DFT results

crystal	space group	method	remark	result
Cu<sub>3</sub>Ga<sub>2</sub>Sb<sub>3</sub>	#44	r2SCAN+rVV10	-	magnetic moment per formula unit 0.00 μB
Ni<sub>4</sub>Au	#12	DFT (PBEsol)	doubtful: it relaxed to a cell whose proportions differ from the given one's by over 8%; another spin order may be lower	magnetic moment 2.47 μB/formula unit
BaPbUCoO<sub>6</sub>	#216	PBEsol+SOC	another spin order may be lower	magnetic moment 3.00 μB/formula unit
InOCl	Pmmn	vdW-DF3-opt2	-	total spin moment 0.00 μB per formula unit
Ba<sub>5</sub>La<sub>3</sub>Zn<sub>3</sub>TaO<sub>15</sub>	#186	r2SCAN meta-GGA	-	total spin moment per formula unit 0.00 μB
MnFe<sub>14</sub>Al	#65	r2SCAN meta-GGA	-	total spin moment 39.32 μB per formula unit
CoMnSe<sub>2</sub>	#26	r2SCAN+rVV10	-	net magnetic moment per f.u. 2.0 Bohr magnetons
InCrGaF<sub>6</sub>	#5	PBEsol+SOC	-	magnetic moment 4.00 μB/formula unit
Li3CaMg2N3	R3m	r2SCAN meta-GGA	-	net magnetic moment 0.00 μB/formula unit
Cr<sub>15</sub>Ta<sub>16</sub>PoO<sub>88</sub>	#160	r2SCAN+rVV10	-	total magnetic moment 0.00 μB per formula unit
K<sub>2</sub>O<sub>3</sub>(ClO<sub>4</sub>)	#63	r2SCAN meta-GGA	the magnetic order is undecided	net moment per formula unit 1.0 μB
Pb<sub>2</sub>TeCl<sub>2</sub>	#164	r2SCAN+rVV10	-	magnetic moment per formula unit 0.00 μB
Mn<sub>5</sub>Pt<sub>2</sub>PdNi<sub>2</sub>	#123	DFT (PBEsol)	another spin order may be lower	total magnetic moment per formula unit 21.38 μB
FeN	#139	HSE06 hybrid DFT	-	total spin moment per formula unit 0.00 μB
K<sub>2</sub>LiNbSe<sub>4</sub>	#70	r2SCAN+rVV10	-	net moment 0.00 μB/formula unit
double perovskite Ca2FeWO6	P21/c	r2SCAN+U	-	net magnetic moment 0.00 μB per formula unit
Ca4AgSi4	Immm	r2SCAN meta-GGA	-	magnetic moment 0.35 μB/formula unit
Li<sub>5</sub>Ni<sub>3</sub>Mn<sub>2</sub>O<sub>10</sub>	#2	r2SCAN+U	-	magnetic moment 0.00 μB/formula unit
Ba<sub>2</sub>TiO<sub>4</sub>	#139	r2SCAN meta-GGA	-	magnetic moment 0.00 μB/formula unit
Nb<sub>2</sub>Co<sub>3</sub>Zn<sub>2</sub>	#166	HSE06 hybrid DFT	another spin order may be lower	total magnetic moment 0.99 μB/formula unit
Pd2Sb	I4/mmm	r2SCAN meta-GGA	-	total spin moment per formula unit 0.00 μB
ZnBeIn<sub>4</sub>S<sub>8</sub>	#216	r2SCAN meta-GGA	-	total magnetic moment 0.00 μB per formula unit
Nb<sub>2</sub>SnSb<sub>3</sub>	#42	r2SCAN+rVV10	-	total moment μ<sub>tot</sub> 0.00 μB per formula unit
LiPr<sub>2</sub>Se<sub>3</sub>H	#71	HSE06 hybrid DFT	another spin order may be lower	total magnetic moment per formula unit 4.00 μB